Calculated properties

With r²SCAN+rVV10, we obtain for Li2CdZnSb2 [P-4m2] a magnetic moment per atom of 0.0 μ_B/atom.